First-principles data

r2SCAN meta-GGA predicts that a (210)-oriented La2IrO5 surface (space group I4/m, no. 87) (LaO termination above IrO3) has an Ir magnetic moment (topmost sites, within atomic spheres) of 0.28 μB.
r2SCAN meta-GGA predicts that a (001)-oriented tetragonal Sr2FeMoO6 surface (space group I4/m, no. 87) (half a plane of Sr2O2 termination above FeMoO4) has a Fe magnetic moment (topmost sites, within atomic spheres) of 3.45 μB.
r2SCAN meta-GGA predicts that a (110)-oriented tetragonal spinel CuCr2O4 surface (half a plane of Cu termination above 2 O) has a Cu magnetic moment (topmost sites, within atomic spheres) of 0.01 μB.
r2SCAN meta-GGA gives a (011)-oriented CuV2O6 surface (space group P-1, no. 2) (O termination above V) a Cu magnetic moment (topmost sites, within atomic spheres) of 0.61 μB.